When 99Ru Mössbauer spectroscopy of Ti₃Ru₄In in R-3m is calculated with DFT-r2SCAN, the mean isomer shift against Ru metal is -0.19 mm/s.
When 99Ru Mössbauer spectroscopy of Ru₃PtAl₄ in Pmmm is calculated with DFT-r2SCAN, the mean isomer shift against Ru metal is -0.44 mm/s.